Q: What does PBEsol+DMFT give for Mo₅Ge₃ [I4/mcm, no. 140]?
A: The electronic heat capacity coefficient γ is 12.680 mJ/(mol K²).